Simulation summary

When triclinic Ge3C5 (P1) is calculated with hybrid DFT (HSE06), the E_f is 0.8 eV atom⁻¹.
When Y6Fe2Au (Immm) is calculated with DFT (r2SCAN), the E_f is -0.2 eV atom⁻¹.
We ran r2SCAN+U on triclinic Ba2Cu7(AsO4)6 (P-1) and found that its E_f is -1.5 eV atom⁻¹.
We ran DFT (r2SCAN) on monoclinic InWO3 (P21/c) and found that its E_f is -1.8 eV atom⁻¹.
When Fe3Co (P63/mmc) is calculated with DFT (r2SCAN), the E_f is 0.1 eV atom⁻¹.
When RuMo2Al (Ama2) is calculated with PET-MAD-S 1.6 (machine-learned potential), the E_f is -0.2 eV atom⁻¹.
When cubic CsBaBi2O6 (Fm-3m) is calculated with r2SCAN+rVV10, the E_f is -1.7 eV atom⁻¹.
We ran PET-MAD-S 1.6 (machine-learned potential) on rhombohedral Cu3TaS3Se (R3m) and found that its E_f is -0.7 eV atom⁻¹.